Calculated properties

## Ti2CN [P4/mmm], dilute Sr solute on Ti's site
DFT (r2SCAN) results
remark: with a chemical potential of -2.06 eV for the replaced atom
heat of solution from its element: 3.72 eV

## SrPd2Sb2 [P4/nmm], dilute Si solute
DFT (r2SCAN) results
remark: it replaces Sb; with a chemical potential of -0.63 eV for the replaced atom
heat of solution from its element: -0.41 eV

## Cu3Al [Pmmn], dilute Fe solute
DFT (r2SCAN) results
remark: it replaces Cu; with a chemical potential of -0.07 eV for the replaced atom
heat of solution from its element: 0.55 eV

## monoclinic CoFe₂Se₄ [C2/m], Cu at infinite dilution
DFT (r2SCAN) results
remark: it replaces Co; with a chemical potential of -0.36 eV for the replaced atom
heat of solution from its element: -0.02 eV

## orthorhombic AlNZr₃ [Cmcm], Cu at infinite dilution
DFT (r2SCAN) results
remark: it replaces Al; with a chemical potential of -1.34 eV for the replaced atom
heat of solution from its element: -0.28 eV

## beta-Mn-type Co₂Mo₃N, Fe at infinite dilution
DFT (r2SCAN) results
remark: it replaces Co; with a chemical potential of 0.0 eV for the replaced atom
heat of solution from its element: -0.09 eV

## pentlandite-type Co₈RhS₈, Ir at infinite dilution
DFT (r2SCAN) results
remark: it replaces Rh; with a chemical potential of -0.14 eV for the replaced atom
heat of solution from its element: 0.29 eV

## cubic Cu₄MgY [F4̄3m], S at infinite dilution
DFT (r2SCAN) results
remark: it replaces Mg; with a chemical potential of -0.33 eV for the replaced atom
heat of solution from its element: -0.97 eV

## α-Pt₂Si, P at infinite dilution
DFT (r2SCAN) results
remark: it replaces Si; with a chemical potential of -1.88 eV for the replaced atom
heat of solution from its element: -0.47 eV

## rhombohedral Ca₂Cu₃Rh [R3̄m], Al at infinite dilution
DFT (r2SCAN) results
remark: it replaces Cu; with a chemical potential of -0.16 eV for the replaced atom
heat of solution from its element: -0.74 eV

## D023 MnPd₃ [I4/mmm], Si at infinite dilution
DFT (r2SCAN) results
remark: it replaces Pd; with a chemical potential of -0.09 eV for the replaced atom
heat of solution from its element: -1.58 eV

## cubic Ni₂OTi₄ [Fd3̄m], Si at infinite dilution
DFT (r2SCAN) results
remark: it replaces Ni; with a chemical potential of -0.94 eV for the replaced atom
heat of solution from its element: -1.71 eV

## tetragonal FeSi₂, Sc at infinite dilution
DFT (r2SCAN) results
remark: it replaces Si; with a chemical potential of -0.09 eV for the replaced atom
heat of solution from its element: 0.36 eV

## tetragonal AlN₂Ti [P4/mmm], Si at infinite dilution
DFT (r2SCAN) results
remark: it replaces Ti; with a chemical potential of -2.86 eV for the replaced atom
heat of solution from its element: 0.04 eV

## orthorhombic LaMnSi₂ [Cmcm], Y at infinite dilution
DFT (r2SCAN) results
remark: it replaces La; with a chemical potential of -1.85 eV for the replaced atom
heat of solution from its element: -1.56 eV

## Y5Si4 [Pnma], dilute P solute
DFT (r2SCAN) results
remark: it replaces Si; with a chemical potential of -1.37 eV for the replaced atom
heat of solution from its element: -2.64 eV

## Cu, Sn at infinite dilution
DFT (r2SCAN) results
remark: it replaces Cu
heat of solution from its element: 0.61 eV
heat of solution at saturation: 0.61 eV
change of volume: 10.3 Å³ per solute atom
strongest binding with a neighbouring vacancy: 0.37 eV

## hexagonal Mo₁₅S₁₉ [P6₃/m], Mn at infinite dilution
DFT (r2SCAN) results
remark: it replaces S; with a chemical potential of -1.47 eV for the replaced atom
heat of solution from its element: -0.09 eV

## tetragonal C₂OTi₆ [P4₂/mnm], dilute nitrogen at the oxygen position
DFT (r2SCAN) results
remark: with a chemical potential of -6.04 eV for the replaced atom
heat of solution from its element: -4.33 eV

## cubic CSc₃Sn [Pm3̄m], Mg at infinite dilution
DFT (r2SCAN) results
remark: it replaces Sn; with a chemical potential of -2.75 eV for the replaced atom
heat of solution from its element: -0.79 eV

## orthorhombic Cu₂GeSe₃ [Imm2], Fe at infinite dilution
DFT (r2SCAN) results
remark: it replaces Ge; with a chemical potential of 0.0 eV for the replaced atom
heat of solution from its element: -0.20 eV

## orthorhombic Te₂W [Pmn2₁], Ge at infinite dilution
r²SCAN+rVV10 results
remark: it replaces Te; with a chemical potential of -0.17 eV for the replaced atom
heat of solution from its element: 0.66 eV

## stannite Cu2HgSnSe4 [I-42m], dilute Si solute
DFT (r2SCAN) results
remark: it replaces Sn; with a chemical potential of -0.57 eV for the replaced atom
heat of solution from its element: -0.58 eV

## hexagonal Al₃Hf₅N [P6₃/mcm], Cu at infinite dilution
DFT (r2SCAN) results
remark: it replaces Al; with a chemical potential of -0.67 eV for the replaced atom
heat of solution from its element: 0.26 eV

## Au, Cr at infinite dilution
DFT (r2SCAN) results
remark: it replaces Au
heat of solution from its element: -0.28 eV
heat of solution at saturation: 0.12 eV
change of volume: -1.9 Å³ per solute atom
solute moment: 3.8 μB